First-principles data

At the r2SCAN meta-GGA level, InGa2N3 [Cmc2_1] shows a net magnetisation of 0.00 μB per formula unit. According to LAK, PbMn2GeO6 [P4mm] (remark: another spin order may be lower) has a total spin moment of 6.02 μB/formula unit.